Formula	Symmetry	Theory	Result
CdS2O3·2H2O	P21/c, #14	r2SCAN+rVV10	E_form -1.1 eV atom⁻¹
NbPtIr4	F-43m, #216	PET-OMat-S (machine-learned potential)	incompressibility 270 GPa
NaNi(SO4)F	C2/c, #15	r2SCAN+U	C11 116 GPa; C12 42.3 GPa; C13 40.2 GPa; C22 189 GPa; C23 54.1 GPa; C33 118 GPa
La2RuAl	P63cm, #185	DFT (r2SCAN)	E_form -0.4 eV atom⁻¹